Computed values

1. cubic ScOs2Sb (Fm-3m, #225): r2SCAN+rVV10 cell volume V 257.1 Å³, number of atoms in the cell 16, volume per atom 16.07 Å³
2. zavaritskite (BiOF) (P4/nmm): r2SCAN+rVV10 cell volume V 85.74 Å³, number of formula units Z 2
3. hexagonal Sr4CoPd3As4 (P6_3/mmc, #194): PBEsol cell volume V 540.7 Å³, number of formula units Z 2, volume per atom 22.53 Å³
4. ThPb (I41/amd): PET-MAD-S 1.6 (machine-learned potential) cell volume V (Z = 4) 243.3 Å³
5. Cd4ZnS5 (P63mc): r2SCAN cell volume V (20 atoms) 483.2 Å³
6. rhombohedral Hf2Nb5 (R-3m, #166): r2SCAN cell volume V (hexagonal axes, Z = 3) 400.3 Å³
7. monoclinic Zn4HfS6 (P2/m, #10): r2SCAN+rVV10 cell volume V (Z = 2) 458.0 Å³
8. trigonal hafnium(IV) telluride (P-3m1, #164): PBE+D3(BJ) cell volume V 85.59 Å³, number of formula units Z 1
9. hexagonal TiV (P-6m2, #187): MACE-MPA-0 (machine-learned potential) cell volume V 31.02 Å³, number of formula units Z 1
10. cubic Ba4N2S (Fd-3m, #227): PET-OMAD-S (machine-learned potential) cell volume V 1720 Å³, number of atoms in the cell 56
11. tetragonal Ta2PtSiGe (I4/m, #87): r2SCAN cell volume V (Z = 8) 619.3 Å³
12. cubic Re2Co21B6 (Fm-3m, #225): PBE cell volume V (116 atoms) 1132 Å³
13. orthorhombic bismuth(III) telluride (Pnma, #62): PET-OMAD-S+D3(BJ) (machine-learned potential) cell volume V (Z = 4) 615.9 Å³
14. monoclinic SrCa2PbTeSe3 (Pm, #6): PBEsol cell volume V (8 atoms) 229.9 Å³, volume per atom 28.73 Å³
15. SrIn2Ta2O7 (I4/mmm): r2SCAN+rVV10 cell volume V 403.2 Å³, number of formula units Z 2, volume per atom 16.80 Å³
16. tetragonal germanium monotelluride (P4/m, #83): PET-MAD-S 1.6 (machine-learned potential) cell volume V 521.2 Å³, number of formula units Z 8
17. rhombohedral lanthanum rhodium oxide (R-3c, #167): r2SCAN cell volume V (hexagonal axes, 30 atoms) 371.7 Å³
18. La4SiO2 (Cmcm): r2SCAN cell volume V 635.9 Å³, number of atoms in the cell 28, volume per atom 22.71 Å³
19. tetragonal Ti2FeRh4AlB2 (P4/mbm, #127): r2SCAN cell volume V 240.0 Å³, number of formula units Z 2
20. trigonal ordered In0.75Ga0.25Se (P3m1, #156): PBE+D3(BJ) cell volume V 224.4 Å³, number of atoms in the cell 8
21. Sc4Rh2PdIn (R-3m): r2SCAN cell volume V (hexagonal axes) 439.2 Å³, number of formula units Z 3
22. Cs2RbCuF6 (Fm-3m): r2SCAN cell volume V 758.2 Å³, number of atoms in the cell 40
23. PtGe (P213): r2SCAN cell volume V 131.9 Å³, number of atoms in the cell 8
24. orthorhombic Sr2Fe(CN)2 (Ibam, #72): r2SCAN cell volume V 399.8 Å³, number of formula units Z 4